* Mg₇B (space group C2/m, monoclinic): DFT-r2SCAN unit cell volume 658.6 Å³, number of atoms in the cell 32